First-principles data

K5PS (space group P4/mmm) by PBEsol -> minimum optical phonon frequency ω_min at the Γ point (imaginary modes negative) 49.88 1/cm